DFT results

SrCuNiF6 in C2 by r²SCAN+U -> convex hull distance ΔE_hull 34 meV/atom, volumetric mass density 4.27 g cm⁻³
Cu5O12P2 in P-1 by r2SCAN -> convex hull distance ΔE_hull 92 meV/atom, crystal binding energy relative to isolated atoms 4.39 eV atom⁻¹, volumetric mass density 4.60 g cm⁻³